First-principles data

Task: estimate the r²SCAN+D4 result for CePO4 in P2_1/c.
Answer: cell volume 299.5 Å³ and number of formula units Z 4

Task: estimate the r2SCAN result for CaBe2Ge2-type YIr2Si2.
Answer: cell volume (Z = 2) 165.7 Å³ and volume per atom 16.57 Å³